First-principles data

r2SCAN+U gives Mg3NiFe2Sc2Mo4O16 (P2/m, No. 10) a magnetic moment of 0.29 μB per atom.